Calculated properties

1. Bi$_{3}$ScBa$_{3}$ [P2$_{1}$/c, monoclinic]: r²SCAN+rVV10 modulus of elasticity in shear 14.0 GPa, Young's modulus of elasticity 36.0 GPa, transverse contraction ratio 0.29, density 6.08 g/cm^3, bulk modulus 28.5 GPa, universal anisotropic index 0.13
2. GaZn$_{3}$Cu$_{4}$ [P4/mmm, tetragonal]: r²SCAN product of resistivity and electron mean free path along the least favourable axis 9.30 ×10⁻¹⁶ Ω m²
3. GdNaBr$_{4}$ [P-1, triclinic]: r²SCAN+rVV10 net spin moment 1.17 μB/atom
4. CoMn$_{2}$As$_{3}$(20-21) slab [P6$_{3}$/mmc, hexagonal]: r²SCAN surface energy per unit area 1.07 J/m2
5. AgNa$_{5}$As$_{2}$ [P6$_{3}$/mmc, hexagonal]: r²SCAN+rVV10 shifted to the HSE06 gap calculated absorption onset energy minus bandgap 0.60 eV, lowest photon energy with direct absorption coefficient α$_{dir}$ ≥ 10 μm⁻¹ 2.11 eV, 589 nm absorption coefficient due to k-conserving transitions 9.9 per μm, ideal solar cell efficiency for a 0.5 μm thick absorber with direct absorption only 18.4 %
6. Cd$_{2}$CuO$_{3}$ [C2/c, monoclinic]: r²SCAN+U net spin moment 0.00 μB/atom
7. ordered Mg$_{4}$AuCu$_{2}$Al$_{0.5}$Ga$_{0.5}$ [P2/m, monoclinic]: HISS (remark: doubtful: the cell and its end members may not have kept one structure) energy of mixing ΔE$_{mix}$ (reference states: Mg$_{4}$AuCu$_{2}$Ga and Mg$_{4}$AuCu$_{2}$Al, both in space group R-3m) -0.527 meV atom⁻¹
8. BaSiTe$_{3}$(010) slab [P-1, triclinic], slab thickness = 7.7 Å: HSE E$_{vac}$ − E$_{CBM}$ 3.61 eV